First-principles data

With PBEsol, we obtain for PtCu in Cmmm a cell volume V of 212.8 Å³ and a number of formula units Z of 8.
Calculations on antifluorite Li₂Te with vdW-DF-C09 yield a conventional cell volume (Z = 4) of 277.1 Å³.